Calculated properties

compound, space group, theory, result
orthorhombic Fe3Co, No. 65, r²SCAN, "rms displacement at 298 K (Fe, a) 0.060 Å; rms displacement at 298 K (Fe, b) 0.060 Å; rms displacement at 298 K (Fe, c) 0.060 Å; rms displacement at 298 K (Co, a) 0.059 Å; rms displacement at 298 K (Co, b) 0.059 Å; rms displacement at 298 K (Co, c) 0.059 Å"
monoclinic RaN2, No. 15, r²SCAN, "rms displacement at 298 K (Ra, a) 0.095 Å; rms displacement at 298 K (Ra, b) 0.093 Å; rms displacement at 298 K (Ra, c) 0.105 Å; rms displacement at 298 K (N, a) 0.109 Å; rms displacement at 298 K (N, b) 0.106 Å; rms displacement at 298 K (N, c) 0.117 Å"